Simulation summary

Compound, Space group, Functional, Result
CaMgBi2, P4/nmm, DFT-r2SCAN, unit cell volume 239.9 Å³; number of formula units Z 2; volume per atom 29.99 Å³
B1 indium arsenide, -, DFT-PBEsol, unit cell volume 180.9 Å³; number of formula units Z 4; volume per atom 22.62 Å³
Y4Ta3NbO16, C2, DFT-r2SCAN, unit cell volume 589.6 Å³; number of formula units Z 2
spinel magnesium gallate, Fd-3m, SG4, unit cell volume (56 atoms) 584.3 Å³